Simulation summary

| formula | space group | method | result |
|---|---|---|---|
| Rb2KCeF6 (rubidium potassium cerium fluoride) | #14 | r2SCAN+U | Ce atomic magnetic moment μ(Ce) 0.93 Bohr magnetons |
| C9H14GdN3O10 | #2 | r2SCAN+rVV10 | Gd atomic magnetic moment μ(Gd) 6.89 Bohr magnetons |
| KAg2NpCl8 (potassium silver neptunium chloride) | #2 | r2SCAN+rVV10 | Ag atomic magnetic moment μ(Ag) -0.18 Bohr magnetons; Np atomic magnetic moment μ(Np) 2.83 Bohr magnetons |
| CuFeCrO4 (copper iron chromium oxide) | #91 | r2SCAN+U | Cu atomic magnetic moment μ(Cu) -0.64 Bohr magnetons; Fe atomic magnetic moment μ(Fe) 3.97 Bohr magnetons |
| Cs3CeSc2S6 (cesium cerium scandium sulfide) | #12 | r2SCAN+rVV10 | Ce atomic magnetic moment μ(Ce) 0.99 Bohr magnetons |
| LaAmO4 (lanthanum americium oxide) | #166 | DFT (r2SCAN) | Am atomic magnetic moment μ(Am) 4.21 Bohr magnetons |
| MnRhO4 (manganese rhodium oxide) | #65 | r2SCAN+U | Mn atomic magnetic moment μ(Mn) 2.62 Bohr magnetons; Rh atomic magnetic moment μ(Rh) -0.41 Bohr magnetons |
| RbCuMn2Cl8 (rubidium copper manganese chloride) | #147 | r2SCAN+U+rVV10 | Cu atomic magnetic moment μ(Cu) -0.71 Bohr magnetons; Mn atomic magnetic moment μ(Mn) 4.16 Bohr magnetons |
| KLiVCl6 | C2 | r2SCAN+U+rVV10 | V atomic magnetic moment μ(V) 0.98 Bohr magnetons |
| CuPuCl4 (copper plutonium chloride) | #15 | r2SCAN+rVV10 | Pu atomic magnetic moment μ(Pu) 4.71 Bohr magnetons |
| MnNi2Cu intermetallic | #139 | DFT (r2SCAN) | Mn atomic magnetic moment μ(Mn) 3.56 Bohr magnetons; Ni atomic magnetic moment μ(Ni) 0.50 Bohr magnetons; Cu atomic magnetic moment μ(Cu) 0.04 Bohr magnetons |
| Zr2MnIr intermetallic | #123 | DFT (r2SCAN) | Zr atomic magnetic moment μ(Zr) -0.40 Bohr magnetons; Mn atomic magnetic moment μ(Mn) 3.20 Bohr magnetons; Ir atomic magnetic moment μ(Ir) 0.32 Bohr magnetons |
| V3RuIr6 intermetallic | #11 | DFT (r2SCAN) | Ru atomic magnetic moment μ(Ru) -0.07 Bohr magnetons |
| ScTa2Fe9 | R-3m | DFT (r2SCAN) | Sc atomic magnetic moment μ(Sc) -0.42 Bohr magnetons; Ta atomic magnetic moment μ(Ta) -0.64 Bohr magnetons |
| ZrCo8Zn3 intermetallic | #156 | DFT (r2SCAN) | Zr atomic magnetic moment μ(Zr) -0.38 Bohr magnetons |
| TiMnCo intermetallic | #74 | DFT (r2SCAN) | Ti atomic magnetic moment μ(Ti) -1.04 Bohr magnetons; Mn atomic magnetic moment μ(Mn) 2.98 Bohr magnetons; Co atomic magnetic moment μ(Co) 1.56 Bohr magnetons |
| ZrTiCuZn intermetallic | #28 | DFT (r2SCAN) | Zr atomic magnetic moment μ(Zr) 0.19 Bohr magnetons; Ti atomic magnetic moment μ(Ti) 0.54 Bohr magnetons; Cu atomic magnetic moment μ(Cu) 0.07 Bohr magnetons |
| NiRh2Ir9 intermetallic | #123 | DFT (r2SCAN) | Ni atomic magnetic moment μ(Ni) 0.86 Bohr magnetons |
| K3EuSb2O6 | #164 | DFT (r2SCAN) | Eu atomic magnetic moment μ(Eu) 5.96 Bohr magnetons |
| MnFeB | Pnma | DFT (r2SCAN) | Mn atomic magnetic moment μ(Mn) 2.83 Bohr magnetons; Fe atomic magnetic moment μ(Fe) 1.99 Bohr magnetons; B atomic magnetic moment μ(B) -0.24 Bohr magnetons |
| Cr3PtP4 (chromium platinum phosphide) | #6 | DFT (r2SCAN) | Pt atomic magnetic moment μ(Pt) 0.11 Bohr magnetons |
| RbPuO3(SeO3) | #1 | DFT (r2SCAN) | Pu atomic magnetic moment μ(Pu) 0.97 Bohr magnetons |
| Mg5NiPd4 intermetallic | #123 | DFT (r2SCAN) | Ni atomic magnetic moment μ(Ni) 0.25 Bohr magnetons |
| ScMnCo intermetallic | #74 | DFT (r2SCAN) | Sc atomic magnetic moment μ(Sc) -0.56 Bohr magnetons; Mn atomic magnetic moment μ(Mn) 3.16 Bohr magnetons; Co atomic magnetic moment μ(Co) 1.61 Bohr magnetons |